Within DFT-r2SCAN, Zr8ZnSn2 [C2/m] is found to have a states at the Fermi level of 1.12 per eV per atom.
Within DFT-HSE06, CoSc7Br12 [R-3] is found to have a calculated least direct gap of 0.68 eV, a calculated band gap with spin-orbit coupling of 0.65 eV and a calculated least direct gap with spin-orbit coupling of 0.68 eV.